First-principles data

Q: What does DFT-r2SCAN give for Zr2RuZn3 [R-3m, No. 166]?
A: The field gradient Vzz (Zr) is 5.10 ×10²¹ V/m², the field gradient's asymmetry (Zr) is 0.00, the quadrupole coupling size (Zr) is 21.7 MHz, the highest NQR line (Zr) is 6.51 MHz, the field gradient Vzz (Ru) is 4.59 ×10²¹ V/m² and the field gradient's asymmetry (Ru) is 0.00.

Q: What does r²SCAN+U give for Cs2CrCl5·4H2O [C2/c, No. 15]?
A: The field gradient Vzz (Cs) is -1.59 ×10²¹ V/m², the field gradient's asymmetry (Cs) is 0.32, the quadrupole coupling size (Cs) is 0.132 MHz, the highest NQR line (Cs) is 0.028 MHz, the field gradient Vzz (Cr) is 1.12 ×10²¹ V/m² and the field gradient's asymmetry (Cr) is 0.88.

Task: estimate the DFT-r2SCAN result for HfCo4In [F-43m, No. 216].
Answer: field gradient Vzz (Hf) 0.00 ×10²¹ V/m², field gradient Vzz (Co) -4.12 ×10²¹ V/m², field gradient's asymmetry (Co) 0.00, quadrupole coupling size (Co) 41.8 MHz, highest NQR line (Co) 8.96 MHz and field gradient Vzz (In) 0.00 ×10²¹ V/m²

Task: estimate the DFT-r2SCAN result for Li3TeS3Br [R3m, No. 160].
Answer: field gradient Vzz (Li) 0.046 ×10²¹ V/m², field gradient's asymmetry (Li) 0.57, quadrupole coupling size (Li) 0.045 MHz, highest NQR line (Li) 0.024 MHz, field gradient Vzz (Te) -38.0 ×10²¹ V/m² and field gradient's asymmetry (Te) 0.00

Task: estimate the DFT-r2SCAN result for BaCaGa4O8 [P-31m].
Answer: field gradient Vzz (Ba) -1.61 ×10²¹ V/m², field gradient's asymmetry (Ba) 0.00, quadrupole coupling size (Ba) 9.21 MHz, highest NQR line (Ba) 4.61 MHz, field gradient Vzz (Ca) -2.25 ×10²¹ V/m² and field gradient's asymmetry (Ca) 0.00

Q: What does r²SCAN+rVV10 give for CsPaOBr4 [C2/m, No. 12]?
A: The field gradient Vzz (Cs) is 6.00 ×10²¹ V/m², the field gradient's asymmetry (Cs) is 0.66, the quadrupole coupling size (Cs) is 0.497 MHz, the highest NQR line (Cs) is 0.102 MHz, the field gradient Vzz (Pa) is -40.5 ×10²¹ V/m² and the field gradient's asymmetry (Pa) is 0.36.

Task: estimate the DFT-r2SCAN result for ZrRh [Pnma, No. 62].
Answer: field gradient Vzz (Zr) 7.28 ×10²¹ V/m², field gradient's asymmetry (Zr) 0.00, quadrupole coupling size (Zr) 31.0 MHz, highest NQR line (Zr) 9.29 MHz, field gradient Vzz (Rh) -5.51 ×10²¹ V/m² and field gradient's asymmetry (Rh) 0.60

Task: estimate the DFT-r2SCAN result for Au7GaSn2Sb2 [I4/mmm].
Answer: field gradient Vzz (Sb) -7.37 ×10²¹ V/m², field gradient's asymmetry (Sb) 0.00, quadrupole coupling size (Sb) 96.8 MHz and highest NQR line (Sb) 29.0 MHz